{"formula": "Ba2La4CuPtO10", "sg": "Cmmm", "xc": "HSE06 hybrid DFT", "remark": "the magnetic order is undecided", "magnetization M [Bohr magnetons per atom]": 0.1}